We ran r²SCAN on Ca6AuN3Br2 in P-3m1 and found that its volume of the conventional unit cell (Z = 1) is 243.6 Å³. When orthorhombic Na2CrO3 in Cmcm, orthorhombic is calculated with r2SCAN+U, the unit cell volume (24 atoms) is 343.0 Å³. When cubic TiAs in F-43m, cubic is calculated with LDA, the unit-cell volume is 179.4 Å³ and the number of atoms in the cell is 8. When orthorhombic CsSrPSe4 in Pnma, orthorhombic is calculated with r2SCAN+rVV10, the unit cell volume (28 atoms) is 880.6 Å³. When Zr3WRu2Si3 in Amm2 is calculated with GGA-PBE, the cell volume V (18 atoms) is 292.8 Å³. We ran r²SCAN on Ta5AuC4 in R-3m and found that its unit cell volume (hexagonal axes) is 377.7 Å³, its number of formula units Z is 3 and its volume per atom is 12.59 Å³. We ran r²SCAN on chalcopyrite LiInTe2 and found that its unit-cell volume (16 atoms) is 540.6 Å³. We ran GGA-PBEsol on orthorhombic La3SiN in Pnma, orthorhombic and found that its volume of the conventional unit cell is 483.0 Å³ and its number of atoms in the cell is 20.